First-principles data

Within r2SCAN+rVV10, Eu(NO3)3 (P21/c) is found to have an average QTAIM charge of Eu of 2.17 e, an average QTAIM charge of N of 0.90 e and an average QTAIM charge of O of -0.54 e.